## cubic dirubidium telluride
r2SCAN+rVV10 results
energy above the ground-state hull: 8 meV/atom
atomization energy per atom: 2.58 eV/atom
ρ_calc: 3.26 g/cm^3
ΔE_f with SOC: -1.186 eV/atom
experimental value: Rb2Te (phase not stated): density 3.62 g/cm³ (pycnometric)

## NaP15 (P-1), free holes
HSE06 with spin–orbit coupling results
300 K Seebeck coefficient when doped to 1e+18 carriers per cubic centimeter: 658 μV/K
300 K Seebeck coefficient when doped to 1e+19 carriers per cubic centimeter: 460 μV/K
300 K Seebeck coefficient when doped to 1e+20 carriers per cubic centimeter: 263 μV/K
300 K Seebeck coefficient when doped to 1e+21 carriers per cubic centimeter: 73 μV/K